Simulation summary

According to PET-MAD-S 1.6 (machine-learned potential), KTlZn$_2$F$_6$ (Fm$\bar{3}$m, no. 225) has a mean lattice thermal conductivity at 300 K of 1.865 W/(m K) and a mean lattice thermal conductivity at 300 K with a single isotope of each element of 1.871 W/(m K).
According to r2SCAN meta-GGA, Mg$_3$ZnO$_4$ (R$\bar{3}$m, no. 166) (-1.6% uniaxial strain parallel to [1$\bar{1}$00]) has a mean lattice thermal conductivity at 300 K of 13.58 W/(m K), a lattice thermal conductivity across the c axis at 300 K of 16.99 W/(m K), a lattice thermal conductivity along the c axis at 300 K of 6.770 W/(m K) and a mean lattice thermal conductivity at 300 K with a single isotope of each element of 14.29 W/(m K).
At the DFT (PBEsol) level, BeZnS$_2$ (P$\bar{4}$m2, no. 115) (remark: doubtful: two programs disagree under PBEsol) shows a mean lattice thermal conductivity at 300 K of 29.41 W/(m K) and a mean lattice thermal conductivity at 300 K with a single isotope of each element of 32.60 W/(m K).